Computed values

Task: estimate the DFT-r2SCAN result for Zr6FeAl2H10 (P-62c) (remark: metallic, and in good metals electrons carry most of the heat).
Answer: B/G 1.95, longitudinal wave velocity 6.27 km/s, transverse elastic wave velocity vt 3.46 km/s, vm 3.86 km/s, Debye characteristic temperature 522 K and lower limit of lattice thermal conductivity 1.5 W/m·K

Q: What does WC give for FeNi₂ (No. 139)?
A: The DOS within ~0.2 eV of EF is 0.823 states/eV per atom, the average band velocity magnitude at EF is 3.610 10⁵ m/s, the DOS spin polarization near EF is -48.85 % and the largest local magnetic moment (spin contribution) is 2.534 μ_B.

Q: What does DFT-HSE06 give for the Ca 2p3/2 core level of α-CaAlF5 (C2/c)?
A: The electron binding energy with the valence band edge Ev taken as zero is 342.15 eV.

Task: estimate the DFT-r2SCAN result for Ni₄PtIn (No. 216).
Answer: total magnetic moment per atom 0.29 Bohr magnetons per atom

Q: What does a learned potential, on slabs that it relaxed and DFT didn't give for NbCo₄Zn₄ (No. 139)?
A: The weighted surface energy ⟨γ⟩ from the Wulff construction (slabs optimised with an ML potential, not with DFT) is 1.79 J m⁻², the percentage area of the dominant form in the equilibrium habit, from slabs optimised with a machine-learned interatomic potential and not DFT is 43 %, the Wulff shape flatness (MLIP-relaxed slabs, no DFT relaxation) is 1, the equilibrium morphology elongation (slabs optimised with an ML potential, not with DFT) is 1.22 and the sphericity Ψ of the Wulff construction from slabs optimized with a machine-learned interatomic potential and not with DFT is 0.93.

Task: estimate the r2SCAN+rVV10 result for SnSb5Te4 (I4/mmm).
Answer: total magnetic moment per atom 0.00 Bohr magnetons per atom

Q: What does r2SCAN+U give for Ba3Mn2WO9 (P-3m1) (remark: has imaginary modes)?
A: The most negative vibrational frequency of the lattice is -125 1/cm.

Q: What does MACE-MPA-0+D3(BJ) (machine-learned potential) give for InGaAsSb (Pmm2) (-4.5% uniaxial strain along [100])?
A: The average volume per atom is 28.0 Å^3/atom.

Task: estimate the SCAN+rVV10 result for C₄H₃N₃ (No. 7).
Answer: theoretical lowest direct band-gap energy E_dir 4.742 eV

Q: What does r2SCAN+rVV10 give for C₈H₄N₈ (No. 4)?
A: The electron density-of-states effective mass is 12 m0, the effective DOS Nc (T = 300 K) is 1e+21 cm^-3, the CB1–CB2 separation is 0.00 eV, the effective mass (holes) is 3.4 m0, the mdh* is 6.1 m0 and the effective density of states in the valence band at 300 K is 3.7e+20 cm^-3.

Q: What does DFT-r2SCAN give for triclinic CaGe₂O₅ (remark: without LO-TO splitting)?
A: The highest optical phonon frequency at Γ is 875 1/cm.

Task: estimate the PBEsol+DMFT result for a neutral Fe vacancy (site 2 of 2) in Rb₄Fe₂S₅ (No. 2) (44 atoms per supercell) (remark: not the ground state).
Answer: largest persistent d-electron local moment in the paramagnet 2.882 μ_B and maximum instantaneous local moment of a d shell 3.071 μ_B

Q: What does DFT-PBEsol give for Zr6MoWN12 (Cm) (+1.5% uniaxial strain along [010])?
A: The electron effective mass m* is 0.89 m0.

Task: estimate the DFT-r2SCAN result for the (001) surface of Ti₅Pt₂B₈ (No. 47).
Answer: hydrogen adsorption energy calculated with the r²SCAN functional -0.79 eV, r2SCAN Ead(OH) -0.47 eV and difference in adsorption energy (H minus OH) at the r2SCAN level -0.31 eV

Q: What does r2SCAN+rVV10 give for Ag₂TeSe₂S (No. 9)?
A: The high-frequency edge of the phonon DOS is 336 1/cm, the frequency of the highest longitudinal optical (LO) mode at the Γ point is 336 1/cm, the arithmetic mean of the phonon frequencies is 120 1/cm, the ΘD from the first moment of the phonon DOS is 230 K, the largest phonon band gap is 80 1/cm and the ZPVE is 22.3 meV atom⁻¹.

Q: What does r2SCAN+rVV10 give for amorphous Ta78Nb12Hf10 oxide (remark: a learned potential made the glass; this method failed its lab check; its conductivities tend to be low)?
A: The AF thermal conductivity at 100 K is 0.357 W/m·K, the AF thermal conductivity at 150 K is 0.477 W/m·K, the AF thermal conductivity at 200 K is 0.563 W/m·K, the AF thermal conductivity at 250 K is 0.626 W/m·K, the AF thermal conductivity at 400 K is 0.736 W/m·K and the AF thermal conductivity at 500 K is 0.772 W/m·K.